Simulation summary

Task: estimate the DFT-PBEsol result for Ti3Tc2Sn in P-3m1, No. 164.
Answer: net magnetic moment 0.00 μB per formula unit

Q: What does DFT-HSE06 give for Sr4GaSn11O16 in P1, No. 1 (remark: the magnetic order is undecided)?
A: The net magnetic moment is 1.00 μB per formula unit.

Q: What does DFT-r2SCAN give for Dy2Rh3Si5 in C2/c, No. 15 (remark: 4f moments left out)?
A: The net magnetic moment is 0.00 μB per formula unit.

Q: What does WC give for CoCuPt8 in Cmmm, No. 65 (remark: another spin order may be lower)?
A: The net magnetic moment is 3.12 μB per formula unit.

Q: What does r2SCAN+rVV10 give for Zn3MnS4 in I-42m, No. 121?
A: The net magnetic moment is 0.00 μB per formula unit.

Q: What does DFT-r2SCAN give for TmPtAs in P63/mmc (remark: 4f moments left out)?
A: The net magnetic moment is 0.00 μB per formula unit.

Q: What does DFT-r2SCAN give for AlNb3O6 in P6322, No. 182?
A: The net magnetic moment is 0.00 μB per formula unit.

Task: estimate the r2SCAN+U result for YPu2F8 in C2/m.
Answer: net magnetic moment 11.0 μB per formula unit